DFT results

At the r2SCAN level, Sr2PtGa3Al4 (space group P-4m2) shows a Poisson ratio (ν) of 0.31, a density of 5.53 g/cc and an inverse volume compressibility of 68.3 GPa.